We ran r²SCAN on BaMg2Ir2 [#139] and found that its colour CIELAB (L*) is 79, its colour CIELAB (a*) is -2, its colour CIELAB (b*) is 2 and its colour CIELAB (C*) is 3. We ran r2SCAN+rVV10 on NaLi2ICl6 [#1] and found that its formation energy is -1.34 eV per atom. We ran HSE06, corrected for spin-orbit coupling on RbBiGeS4 [P21/c] and found that its formation energy is -0.65 eV per atom. We ran r²SCAN on Zr6ZnSn [#200] and found that its elastic constant (C11) is 191 GPa, its elastic constant (C12) is 57.6 GPa and its elastic constant (C44) is 48.2 GPa.